Calculated properties

Mn₃Li₃Rb₂O₈ in P222, No. 16 by r²SCAN+U => calculated least direct gap 2.12 eV
FeSi-type RuSi by PET-OMAD-S (machine-learned potential) (remark: without LO-TO splitting) => top optical phonon 436 cm-1